Crystal; Symmetry; Theory; Remark; Total spin moment [μB per formula unit]
Cu2 Ge1 S4 Tl2; #68; HSE06+D3; -; 0.00
Ba1 O8 Sr1 V4; #4; PBE+U; another spin order may be lower; 7.99
Sc5Ge2; C2/c; r2SCAN; the magnetic order is undecided; 0.00
Ga3(NO2)4(NO3)16As; I-4; HSE06+D3; -; 0.00
Br1 Nd1 S1; #129; PBEsol; another spin order may be lower; 3.0
orthorhombic CaTiO₃; -; r2SCAN; -; 0.00
Cl4 Co1 K2; #11; r2SCAN+U+rVV10; -; 0.00
Mn1 Si1; #216; SCAN; another spin order may be lower; 3.00
C1 N2 Zn1; #166; HSE06; -; 0.00
BaCa(CO3)F2; P63/mmc; r2SCAN; -; 0.00
O2 Pr2 Te1; #164; r2SCAN+SOC; another spin order may be lower; 4.01
Ca3TeSeS; Imm2; HSEsol; -; 0.00
Dy1 In5 Rh1; #123; PBEsol; other calculations of this phase find no net moment; 4.50
Ba1 Mn1 O8 P2; #147; r2SCAN+U; -; 3.0
Br12 Cu4 Rb3; #229; r2SCAN+rVV10; -; 0.00
TaPd10Cu4; Immm; r2SCAN; -; 0.00
O2 Ti1; #60; r2SCAN; -; 0.00
Fe1 Pt2; #12; r2SCAN; -; 3.89
Co1 Zn4; #87; r2SCAN; -; 1.01
Li7 Rh1; #53; r2SCAN; -; 0.00
Ge1 K2 Mg1 S4; #82; r2SCAN; -; 0.00
Ag1 Bi1 Mo2 O8; #12; r2SCAN+rVV10; -; 0.00
Ga1 In1 P2; #160; HSE06; -; 0.00
Mg3 Mn1 O4; #12; PBEsol; -; 0.00